{"formula": "C15 CuBe₂", "xc": "r²SCAN", "highest phonon energy [meV]": 110}
{"formula": "L21 Ni₂HfGa", "xc": "PBEsol + SOC", "highest phonon energy [meV]": 26}
{"formula": "Sc₈CN₃", "sg": "R-3m, No. 166", "xc": "r²SCAN", "highest phonon energy [meV]": 71}
{"formula": "La₂CuSb₄", "sg": "P-4m2, No. 115", "xc": "PBEsol + SOC", "highest phonon energy [meV]": 26}
{"formula": "Sc₅Ge₃", "sg": "P6₃/mcm, No. 193", "xc": "r²SCAN", "highest phonon energy [meV]": 38}